Simulation summary

MACE-MPA-0 (machine-learned potential) predicts that ZrSi3O8 (C2/m) has a volume of the conventional unit cell of 219.5 Å³ and a number of atoms in the cell of 24.

r2SCAN+SOC predicts that CaLaRu2Sn2 (P4mm) has a unit cell volume (Z = 1) of 147.1 Å³.

r2SCAN meta-GGA predicts that RbPbAsO4 (Pnma) has a volume of the unit cell (28 atoms) of 491.7 Å³.

r2SCAN meta-GGA gives NiAgGa4 (P4/mmm) a volume of the conventional unit cell of 100.7 Å³ and a number of atoms in the cell of 6.

r2SCAN meta-GGA predicts that Pd4Pt5Sn4 (I4/m) has a volume of the conventional unit cell of 436.8 Å³ and a number of formula units Z of 2.

OFR2 gives MgPt2Ga (Fmmm) a cell volume (Z = 4) of 235.9 Å³.

DFT (PBEsol) gives ZrHfSi2O8 (Imm2) a conventional cell volume (24 atoms) of 246.7 Å³.

r2SCAN meta-GGA gives Ca3YPd4 (Pm) a unit cell volume of 183.8 Å³ and a number of formula units Z of 1.

DFT-LDA predicts that Cd2Zn3S3Se2 (R3m) has a cell volume V (hexagonal axes) of 656.8 Å³, a number of formula units Z of 3 and a volume per atom of 21.89 Å³.

MACE-MPA-0+D3(BJ) (machine-learned potential) gives Li2TaAsO6 (R-3) a conventional cell volume (hexagonal axes) of 293.4 Å³, a number of atoms in the cell of 30 and a volume per atom of 9.779 Å³.

DFT (PBEsol) gives Mg4Cd3Se5Te2 (R3m) a unit cell volume (hexagonal axes, 42 atoms) of 951.4 Å³.

r2SCAN meta-GGA predicts that HoAgCdZn (F-43m) has a volume of the unit cell (16 atoms) of 315.8 Å³ and a volume per atom of 19.74 Å³.

r2SCAN meta-GGA predicts that Heusler Rh2ZrSn (Fm-3m) has a unit cell volume (Z = 4) of 272.8 Å³.

RPBE gives cubic SrZrO3 (Pm-3m) a conventional cell volume of 74.07 Å³, a number of atoms in the cell of 5 and a volume per atom of 14.81 Å³.

DFT (PBEsol) gives HfTiCrIr (I4/mmm) a unit cell volume of 243.0 Å³ and a number of atoms in the cell of 16.

r2SCAN+rVV10 predicts that CsAl(CN2)2 (Pnma) has a cell volume V (32 atoms) of 547.2 Å³.